PbYCl₅ (No. 194)
functional: r²SCAN+rVV10
calculated energy gap: 3.5 eV